Computed values

According to Boltzmann equation in PET-OMat, on a structure that the potential relaxed and DFT didn't, LiFe4InO8 (space group F-43m) (temperature: 300, grain: 50) has a mean lattice thermal conductivity at 300 K by the Boltzmann equation in a learned potential of 11.08 W/(m K), a lattice thermal conductivity in its best direction at 300 K by the Boltzmann equation in a learned potential of 11.08 W/(m K), a lattice thermal conductivity in its worst direction at 300 K by the Boltzmann equation in a learned potential of 11.08 W/(m K), a ratio of the best direction's lattice thermal conductivity to the worst's at 300 K by the Boltzmann equation in a learned potential of 1.00, a mean lattice thermal conductivity with one isotope of each element at 300 K by the Boltzmann equation in a learned potential of 11.12 W/(m K) and a mean width of the phonons, as a share of their frequency, at 300 K by the Boltzmann equation in a learned potential of 1.70 %.

According to DFT (r2SCAN), HfV3O6 (space group R-3) (-2.4% biaxial strain in the (0001) plane) has a volume of 11.5 Å³/atom.

According to DFT (r2SCAN), the (010) surface of V4GaN2 (space group Cmcm) has a surface energy of 2.11 J/m2.

According to DFT (r2SCAN), ordered Cu2Si0.5Ge0.5Se3 (space group Cm) has an energy of mixing from Cu2SiSe3 and Cu2GeSe3 in the Cmc21 structure of -0.227 meV/atom.

According to DFT (r2SCAN), YbIr2 (space group Fd-3m) has a states at Fermi level with spin-orbit coupling of 2.89 per eV per atom.

At the DFT (r2SCAN) level, ordered AuIn1.5Ga4.5 (space group Immm) shows a unscreened plasma energy of free electrons of 6.02 eV, a least unscreened plasma energy over polarisations of 5.58 eV, a lowest plasmon of 13.17 eV, a plasmonic quality −ε1/ε2 at 633 nm of 0.94, a sunlight absorbed by an opaque piece of 19 % and a daylight through a 10 nm film of 10 %.

According to DFT (r2SCAN), C15 LaPt2 (space group Fd-3m) has a plasma frequency of 3.10 eV, a rms Fermi velocity of 4.97 ×10⁵ m/s and a resistivity times mean free path of 25.6 ×10⁻¹⁶ Ω m².

At the AFQMC on cohesion (with the RPA's size correction) level, Ge2O(BO3)2 (space group C2) shows a cohesive energy by AFQMC of 5.70 eV per atom and a share of the cohesive energy that comes from correlation of 33 %.